Computed values

We ran DFT-r2SCAN on Cd2Hg2Zn4SeS7 (Pm) (remark: doubtful: it includes the strain energy of another functional's geometry) and found that its mixing enthalpy with respect to R3m CdHgZn2S4 and R3m CdHgZn2Se4 is -0.179 meV per atom.